First-principles data

| Formula | Symmetry | System | Method | Remark | Result |
|---|---|---|---|---|---|
| manganese vanadium oxide (Mn₂VO₅) | C2/c | - | r2SCAN | - | largest atomic spin magnetic moment 3.840 μB |
| Al2Te3 | Cc | - | r2SCAN | without LO-TO splitting | highest Γ-point phonon frequency 358 1/cm |
| lithium titanium molybdenum oxide (LiTiMoO₄) | Cmcm | - | r2SCAN | - | Néel temperature T_N 109 K; mean-field estimate of the ordering temperature 588 K; Curie-Weiss temperature θ_CW -511 K; magnon energy bandwidth 119 meV; maximum spin wave speed c_max 56 km/s; magnon velocity (minimum) 3.1 km/s |
| Sr3Ta2O8 | R-3m | - | HSE06 | - | calculated E_g 5.7 eV |
| C₁₁H₁₁ClN₂O₂S | P1̄ | - | r2SCAN+rVV10 shifted to the HSE06 gap | - | real part of the refractive index at 589 nm with the electric field 46° off the a axis 1.61; refractive index at 589 nm for light polarized at 47° to b 1.93; n at 589 nm along the indicatrix axis 42° from the crystallographic c axis 2.07 |
| barium indium osmium oxide (Ba₃In₂OsO₉) | Immm | - | r2SCAN | - | density of states at the Fermi level 0.34 per eV per atom |
| scheelite-type rubidium perrhenate | - | - | r2SCAN | - | average QTAIM atomic volume of Rb 26.1 Å³; average QTAIM atomic volume of Re 11.4 Å³; average QTAIM atomic volume of O 18.5 Å³ |
| K₂CeAlSi₄O₁₂ | C2/c | - | r2SCAN+U | - | elastic stiffness C11 86.0 GPa; elastic stiffness C12 27.2 GPa; elastic stiffness C13 35.8 GPa; elastic stiffness C22 76.9 GPa; elastic stiffness C23 23.4 GPa; elastic stiffness C33 101 GPa |
| intermetallic TaPtAl | F4̄3m | - | PBEsol | - | C44 101.2 GPa; Poisson's ratio (Hill) 0.307; longitudinal acoustic velocity (polycrystalline average) 4.948 km/s; polycrystalline transverse sound velocity 2.612 km/s; Debye characteristic temperature from elastic data 331.4 K |
| La2NbO5 | Pnma | - | r2SCAN | - | oxygen 2p occupation number per atom 4.8; band center ε_2p − E_F of occupied O states -5.38 eV |
| Cd6S2SeTe3 | P3m1 | +2% uniaxial strain along [0001] | Stillinger-Weber (force field) | - | volume 30 A^3/atom |
| intermetallic Fe₄RhPd₄ | I4/mmm | - | r2SCAN | - | unscreened Drude ħω_p 5.55 eV; minimum unscreened plasma energy over polarizations 5.39 eV; plasmonic quality factor −ε_1/ε_2 at 633 nm 0.17; percentage of solar radiation absorbed by an opaque slab 34 %; T_lum (film thickness 10 nm) 15 %; hyperbolic bandwidth 0.00 eV |
| Cu₃As₂O₈ | P1̄ | -0.75% uniaxial strain along [100] | PBEsol | not the ground state | magnetic moment per atom 0.2 Bohr magnetons per atom |
| strontium vanadium oxide (SrV₄O₁₀) | P1̄ | - | PBEsol+DMFT at 600 K, paramagnetic | - | highest DMFT-calculated instantaneous local moment along the quantization axis 1.60 μB; largest long-lived local moment along one axis in paramagnetic DMFT 0.94 μB; calculated energy gap of the paramagnetic state from dynamical mean-field theory 0.7 eV |
| intermetallic Mg₃Pd₂Au₃ | Pmmm | - | r2SCAN | - | EFG tensor eigenvalue V_zz for Pd -3.78 ×10²¹ V/m²; Pd quadrupolar asymmetry parameter η_Q 0.96; abs(C_Q) for Pd 60.3 MHz; Pd NQR frequency ν_NQR (highest line) 16.0 MHz |
| zirconium titanium sulfide (Zr₂TiS₆) | C2/m | - | r2SCAN+rVV10 | - | monolayer electron affinity 5.63 eV; vertical distance between the top and bottom atoms of a layer 2.95 Å; strain ε of the layer when freed from the bulk 0.0 %; bulk layer spacing d 5.83 Å; minimum interatomic separation between neighbouring layers 3.56 Å |
| scandium indium sulfide (ScInS₃) | P2₁/m | - | r2SCAN+rVV10 | - | crystal density 3.79 g/cc; energy relative to competing phases 81 meV atom⁻¹; E_coh per atom 4.63 eV per atom |
| radium americium iridium oxide (Ra₂AmIrO₆) | Fm3̄m | - | r2SCAN | - | real part of the dielectric constant at a wavelength of 633 nm 1.6; Im(ε) at 633 nm 0.07 |
| intermetallic Y₃Mg₂Pt₃ | P6₃/mcm | - | r2SCAN | - | incompressibility 80 GPa |
| tetragonal PbTiO₃ (100)/orthorhombic MgB₄ (100) junction | - | - | r2SCAN+rVV10 | - | work per unit area to separate the interface into two free surfaces 1.39 J m⁻²; shortest distance across the interface 1.42 Å |
| Hf₂PbGeO₈ | Cmm2 | - | PET-OMat-S (machine-learned potential) | without LO-TO splitting | highest Γ-point phonon frequency 743 1/cm |
| zincblende gallium monoarsenide | F4̄3m | complex of a Mg dopant on a Ga site and an In dopant on a Ga site | HSE06 | - | association energy for In_Ga⁰ + Mg_Ga⁻ → (In_Ga–Mg_Ga)⁻ (energy cost of separating the pair) -0.01 eV |
| intermetallic Ba₂Ag₁₅Ga₂ | R3̄m | - | r2SCAN | - | R(450 nm) 65 %; R(550 nm) 72 %; R(633 nm) 76 %; R(650 nm) 76 % |
| Cu₂BeSiS₄ | I4̄2m | - | HSE06 | - | calculated E_g 2.7 eV |
| intermetallic Zr₂RhCu | P2₁/m | - | r2SCAN | - | EFG tensor eigenvalue V_zz for Rh 9.54 ×10²¹ V/m²; Rh quadrupolar asymmetry parameter η_Q 0.57; EFG tensor eigenvalue V_zz for Cu 3.55 ×10²¹ V/m²; Cu quadrupolar asymmetry parameter η_Q 0.53; abs(C_Q) for Cu 18.9 MHz; Cu NQR frequency ν_NQR (highest line) 9.88 MHz |
| intermetallic Sr₄Pt₉Al₂₄ | P1̄ | - | r2SCAN | - | Sr 4d PDOS at E_F (states/eV/Sr atom) 0.53; Pt 5d PDOS at E_F (states/eV/Pt atom) 0.13; Al 3p PDOS at E_F (states/eV/Al atom) 0.26 |
| intermetallic La₃Au₄Zn₄ | Immm | - | r2SCAN | - | elastic stiffness C44 15.2 GPa; elastic stiffness C55 3.4 GPa; elastic stiffness C66 39.1 GPa |
| CaNiGe | P4/nmm | - | r2SCAN | - | R(450 nm) 36 %; R(550 nm) 50 %; R(633 nm) 46 %; R(650 nm) 46 % |
| Ag1.875Cu1.125PS4 | Pmn21 | random alloy | HSE06 | - | calculated electronic band gap E_g with SOC included 2.30 eV; calculated bandgap bowing coefficient b -0.11 eV |
| intermetallic YMg₂Pt (001) | Cmcm | - | r2SCAN | - | E_vac − E_F 3.2 eV |
| PtP₂O₆F₂ | P3̄ | electrons in the conduction band | HSE06 + spin-orbit coupling | The electrons are so heavy that they may hop rather than move in bands, which the calculation assumes | absolute Seebeck coefficient S(T = 600 K) at doping level N = 1e+18 cm⁻³ -875 μV/K; absolute Seebeck coefficient S(T = 600 K) at doping level N = 1e+19 cm⁻³ -677 μV/K; absolute Seebeck coefficient S(T = 600 K) at doping level N = 1e+20 cm⁻³ -478 μV/K; absolute Seebeck coefficient S(T = 600 K) at doping level N = 1e+21 cm⁻³ -279 μV/K |
| Tl2SnSeS | P21/m | - | r2SCAN+rVV10 | - | EFG tensor eigenvalue V_zz for Sn -12.8 ×10²¹ V/m²; Sn quadrupolar asymmetry parameter η_Q 0.12; EFG tensor eigenvalue V_zz for Se -16.1 ×10²¹ V/m²; Se quadrupolar asymmetry parameter η_Q 0.65; EFG tensor eigenvalue V_zz for S 6.71 ×10²¹ V/m²; S quadrupolar asymmetry parameter η_Q 0.13 |